* rock salt SrO (#225): PBE volume of the conventional unit cell (Z = 4) 140.9 Å³, volume per atom 17.62 Å³